According to LDA, the indium aluminum nitride In6AlN7 [I-4m2] has a volume of the unit cell (28 atoms) of 401.2 Å³. According to GGA-PBEsol, MgBe2Se3 [Cc] has a unit cell volume (24 atoms) of 470.2 Å³. According to MACE-MPA-0 (machine-learned potential), the Pd-Au-Sn compound Pd2AuSn2 [C2/m] has a unit cell volume of 203.9 Å³ and a number of atoms in the cell of 10. According to r²SCAN, CaNb2O4 [Pc] has a cell volume V of 177.5 Å³ and a number of formula units Z of 2. At the GGA-PBEsol level, PbMgGe2N4 [Cm] shows a cell volume of 221.0 Å³ and a number of formula units Z of 2. According to r²SCAN, the yttrium gold sulfide Y6Au2S [P2_1/c] has a unit-cell volume of 490.1 Å³ and a number of atoms in the cell of 18. According to HSE, Rb3CsP2F10 [Pmm2] has a volume of the conventional unit cell (16 atoms) of 325.6 Å³ and a volume per atom of 20.35 Å³. At the r²SCAN level, Ti3VRu8Ge4 [Pm-3m] shows a unit cell volume of 218.7 Å³ and a number of atoms in the cell of 16. According to PW91, the barium hafnium tin oxide Ba3Hf2SnO9 [P-3m1] has a cell volume V of 222.1 Å³, a number of atoms in the cell of 15 and a volume per atom of 14.81 Å³. According to GGA-PBEsol, Nb4SiC3 [P63/mmc] has a volume of the unit cell (16 atoms) of 197.4 Å³. According to PBE+D3(BJ), Ti2ZrSSe5 [P3m1] has a unit cell volume of 191.4 Å³ and a number of formula units Z of 1. At the r²SCAN+rVV10 level, manganese(II) phosphate fluoride [C2/c] shows a unit cell volume of 753.9 Å³ and a number of formula units Z of 8. At the EAM (force field) level, Fe3MoAl2 [P3m1] shows a volume of the conventional unit cell (6 atoms) of 81.02 Å³. According to r²SCAN+D3(BJ)-ATM, Sc2O [I41/amd] has a unit-cell volume of 184.1 Å³ and a number of atoms in the cell of 12. At the GGA-PBEsol level, FePd6Mn [P4/mmm] shows a unit-cell volume (8 atoms) of 113.0 Å³. At the r²SCAN level, the copper cadmium zinc oxide CuCdZn2O4 [P3m1] shows a volume of the conventional unit cell of 102.3 Å³ and a number of atoms in the cell of 8. At the GGA-PBEsol level, PbBeSSe [P3m1] shows a unit-cell volume of 95.18 Å³, a number of formula units Z of 1 and a volume per atom of 23.79 Å³. According to PET-MAD-S 1.6 (machine-learned potential), the scandium indium nitride Sc2InN3 [Immm] has a unit cell volume (12 atoms) of 141.2 Å³. According to GGA-PBEsol, potassium chloride has a volume of the unit cell (Z = 4) of 243.8 Å³. At the GGA-PBEsol level, K2Na4I5Cl [C2/m] shows a cell volume of 819.0 Å³ and a number of formula units Z of 2. According to GGA-PBE, the titanium iridium oxide TiIrO4 [I-4m2] has a unit-cell volume of 146.9 Å³ and a number of atoms in the cell of 12. At the r²SCAN level, MgPt4Ga2Al [R-3m] shows a unit cell volume (hexagonal axes) of 362.2 Å³ and a number of formula units Z of 3. At the HSE level, the Mg-Pt-In compound Mg3Pt2In2 [R-3m] shows a conventional cell volume (hexagonal axes) of 402.1 Å³ and a number of atoms in the cell of 21. At the r²SCAN level, Ge4SSe2Te [P4/mmm] shows a unit cell volume of 182.3 Å³ and a number of formula units Z of 1. According to r²SCAN+U, the magnesium chromium vanadium oxide Mg6CrVO8 [P4/mmm] has a unit cell volume of 153.1 Å³, a number of formula units Z of 1 and a volume per atom of 9.570 Å³. According to r²SCAN, WSnNaRb2Cs2O3F9 [R3m] has a volume of the conventional unit cell (hexagonal axes, Z = 3) of 1003 Å³. At the SOGGA11 level, Pb3SnSSe3 [Pmm2] shows a unit-cell volume (Z = 1) of 217.0 Å³. According to r²SCAN+rVV10, the lithium barium arsenide LiBa2As2 [C2/m] has a cell volume (20 atoms) of 580.2 Å³ and a volume per atom of 29.01 Å³. According to GGA-PBEsol, TiSe2O6 [P2_1/c] has a unit-cell volume (Z = 2) of 253.1 Å³. At the mBEEF level, NiRhAl3 [Cmcm] shows a conventional cell volume of 260.9 Å³ and a number of atoms in the cell of 20. At the r²SCAN level, the La-Ni-In compound La2Ni2In [Cmmm] shows a unit-cell volume (Z = 2) of 231.2 Å³ and a volume per atom of 23.12 Å³. According to HSE, the indium gallium aluminum phosphide InGa2AlP4 [C2/m] has a volume of the unit cell of 282.7 Å³, a number of formula units Z of 2 and a volume per atom of 17.67 Å³.